Within ensemble Monte Carlo (on r²SCAN's valleys corrected by HSE06), BeZnS2 (space group Pmc21) (bands: hse06, direction: fastest, kelvin: 300, field: 100, length: 50) (remark: with couplings borrowed from higher states) is found to have an electron mobility along the field by Monte Carlo of 220 cm²/(V s).
InLiSeS (space group F-43m) (bands: hse06, direction: fastest, kelvin: 300, field: 100, length: 50) was studied in ensemble Monte Carlo (on r²SCAN's valleys corrected by HSE06), where its electron mobility along the field by Monte Carlo equals 84 cm²/(V s).